Simulation summary

r2SCAN+rVV10 shifted to the HSE06 gap gives C₁₄H₁₈N₄Se₂ (P1̄, #2) a static refractive index n(0) of 1.87, an electronic part of the relative permittivity (ε_el) of 3.51, a n(589 nm) of 1.94, a long-wavelength birefringence of 0.293, a Δn(589 nm) of 0.345 and a V-number of 18.
r2SCAN+U+rVV10 predicts that Tl₂AgVBr₆ (P1̄, #2) has a V spin moment magnitude (with SOC) of 1.86 Bohr magnetons.
DFT (r2SCAN) predicts that Ti₂Ni₂Ir₂GaAl (P4̄m2, #115) has an intraband plasma frequency of 1.93 eV, a Fermi velocity v_F (rms) of 2.46 ×10⁵ m/s, a ρ_0λ product of 37.0 ×10⁻¹⁶ Ω m², a lowest Drude plasma frequency of 1.83 eV, a maximum Drude plasma frequency of 2.12 eV and a best-axis ρλ of 28.6 ×10⁻¹⁶ Ω m².
DFT (r2SCAN) predicts that ScMgZn10 (Pmmm) has an imaginary dielectric function ε_2 (interband only) at 0.5 eV of 77, an imaginary dielectric function ε_2 (interband only) at 0.75 eV of 59, an imaginary dielectric function ε_2 (interband only) at 1 eV of 40, an imaginary dielectric function ε_2 (interband only) at 1.25 eV of 32, an imaginary dielectric function ε_2 (interband only) at 1.5 eV of 29 and an imaginary dielectric function ε_2 (interband only) at 2 eV of 27.